Computed values

Y2HfTiO7 (No. 8)
functional: r2SCAN
unit cell volume (Z = 4): 554.8 Å³

ZrTa2Ru (No. 99)
functional: LDA
unit cell volume (4 atoms): 67.44 Å³
volume per atom: 16.86 Å³